Computed values

(HF)2(HBr)2(H2O)
functional: counterpoise-corrected MP2/CBS with CCSD(T) correction for pairs and strains
E_b per molecule: 21.9 kJ/mol